According to HSE06, Sr₂NiReO₆ in I4/m, No. 87 has a hole effective mass along the heaviest direction of 1.7 m_e, a DOS effective mass m*_DOS (holes) of 1.0 m_e and a VB effective density of states at 300 K of 2.5e+19 cm⁻³.